DFT results

1. In2Se3 [Cc, #9], In self-interstitial (In_i): DD-RSH-CAM (remark: further charges may be stable) trap level E_t − E_v (3+/+) 1.30 eV, trap depth E_c − E_t (3+/+) 0.51 eV, trap level E_t − E_v (+/0) 1.80 eV, trap depth E_c − E_t (+/0) 0.02 eV
2. YCuSe2 [P2/m, #10], Y-on-Cu antisite defect (Y_Cu): r2SCAN with HSE06 band edges (remark: further charges may be stable) trap level E_t − E_v (2+/+) 1.42 eV, trap depth E_c − E_t (2+/+) 0.19 eV
3. sinnerite (Cu6As4S9), vacancy on the As sublattice (V_As), 1a (0.26, 0.75, 1.0): hybrid DFT (HSE06) (remark: further charges may be stable) trap level E_t − E_v (+/-) 0.06 eV, trap depth E_c − E_t (+/-) 1.05 eV
4. HfO2 [Pca21], Mg on Hf's site next to Zr on Hf's site: PBE0 (remark: the host may rearrange around Mg_Hf–Zr_Hf(+1)) trap level E_t − E_v (+/0) 1.09 eV
5. Hf3SnO8 [P2], Sb on Sn's site: r2SCAN with HSE06 band edges trap level E_t − E_v (+/-) 3.86 eV, trap depth E_c − E_t (+/-) 1.65 eV
6. CdCON2H4Cl2 [P-1, #2], vacancy on the O sublattice (V_O): hybrid DFT (HSE06) (remark: further charges may be stable) trap level E_t − E_v (2+/0) 1.47 eV, trap depth E_c − E_t (2+/0) 3.78 eV
7. Li4GeO4 [Cmcm, #63], C incorporated on the O sublattice (C_O), Wyckoff site 8g, x = 0.2, y = 0.54, z = 0.25: hybrid DFT (HSE06) trap level E_t − E_v (2+/+) 2.46 eV, trap depth E_c − E_t (2+/+) 3.73 eV, trap level E_t − E_v (+/0) 2.62 eV, trap depth E_c − E_t (+/0) 3.58 eV, trap level E_t − E_v (0/-) 4.16 eV, trap depth E_c − E_t (0/-) 2.03 eV
8. Cu2CdGeSe2S2 [Fmm2, #42], Sb incorporated on the Ge sublattice (Sb_Ge): hybrid DFT (HSE06) trap level E_t − E_v (+/0) 0.86 eV, trap depth E_c − E_t (+/0) 0.36 eV, trap level E_t − E_v (0/-) 1.16 eV, trap depth E_c − E_t (0/-) 0.06 eV
9. CdZnS2 [Pmc21, #26], Pr incorporated on the Cd sublattice (Pr_Cd): r2SCAN with HSE06 band edges (remark: 4f levels left out) trap level E_t − E_v (+/0) 2.58 eV, trap depth E_c − E_t (+/0) 0.03 eV
10. CdZnTe2 [Cm, #8], H interstitial (H_i): hybrid DFT (HSE06) trap level E_t − E_v (+/-) 1.01 eV, trap depth E_c − E_t (+/-) 0.83 eV
11. c-In2O3, vacancy on the O sublattice (V_O): DD-RSH-CAM (remark: further charges may be stable) trap level E_t − E_v (2+/+) 3.25 eV, trap depth E_c − E_t (2+/+) 0.45 eV, trap level E_t − E_v (+/0) 3.48 eV, trap depth E_c − E_t (+/0) 0.22 eV
12. CaFe2O4-type SrSc2O4, N incorporated on the O sublattice (N_O), direct coordinates 0.29 0.25 0.84, Wyckoff symbol 4c: r2SCAN with HSE06 band edges trap level E_t − E_v (0/-) 1.91 eV, trap depth E_c − E_t (0/-) 3.24 eV
13. CaZn2Sb2 [P-3m1, #164], Li incorporated on the Zn sublattice (Li_Zn): r2SCAN+rVV10 with HSE06 band edges (remark: Its formation energy is below zero at every Fermi level, so either the crystal takes up this defect in bulk, or a competing phase that would limit it isn't listed) trap level E_t − E_v (0/-) 0.01 eV, trap depth E_c − E_t (0/-) 0.49 eV
14. rock-salt BaO [Fm-3m, #225], Co incorporated on the Ba sublattice (Co_Ba): r2SCAN with HSE06 band edges (remark: further charges may be stable) trap level E_t − E_v (2+/+) 1.18 eV, trap depth E_c − E_t (2+/+) 2.15 eV
15. Cu2In2Se3S [C2, #5], N incorporated on the S sublattice (N_S): r2SCAN with HSE06 band edges trap level E_t − E_v (0/-) 0.04 eV, trap depth E_c − E_t (0/-) 0.84 eV
16. HfOS [P213, #198], Dy incorporated on the Hf sublattice (Dy_Hf): r2SCAN with HSE06 band edges (remark: further charges may be stable; 4f levels left out) trap level E_t − E_v (0/-) 0.29 eV, trap depth E_c − E_t (0/-) 3.72 eV